{"formula": "ZrCo2P2", "sg": "I4/mmm", "xc": "DFT (LDA)", "remark": "other calculations of this phase find no net moment", "total spin moment per formula unit [μB]": 0.74}
{"formula": "orthorhombic Ca1 N4 Th3", "sg": "Cmmm, No. 65", "xc": "r2SCAN+rVV10", "total magnetic moment [μB/formula unit]": 0.00}
{"formula": "CeAg3Sb2", "sg": "P-3m1", "xc": "mTASK", "remark": "another spin order may be lower", "total spin moment [μB/formula unit]": 1.00}
{"formula": "hexagonal Cu1 Sc1 Si1", "sg": "P6̄2m, No. 189", "xc": "DFT-r2SCAN", "magnetic moment per formula unit [μB]": 0.00}
{"formula": "monoclinic Al2 Co1 Fe1", "sg": "P2/m, No. 10", "xc": "DFT-r2SCAN", "magnetic moment [μB per formula unit]": 0.00}
{"formula": "BiMgAlS4", "sg": "P4/nnc", "xc": "DFT-r2SCAN", "net magnetic moment [μB per formula unit]": 0.00}
{"formula": "Fe2HgCd", "sg": "Fm-3m", "xc": "revTPSS", "remark": "not the ground state", "net moment [μB/formula unit]": 0.00}
{"formula": "rhombohedral Mo3 O8 Ta1", "sg": "R3̄, No. 148", "xc": "MS0", "remark": "another spin order may be lower", "total magnetization [μB per formula unit]": 7.00}